Calculated properties

We ran r2SCAN+rVV10 on C14H2F10N2 in P21/c and found that its atomic volume is 11 Å³/atom.
When RhPSe in P21/c is calculated with DFT-r2SCAN, the atomic volume is 17 Å³/atom.
When ilmenite-type ZnGeO3 in R-3 is calculated with DFT-r2SCAN, the atomic volume is 10 Å³/atom.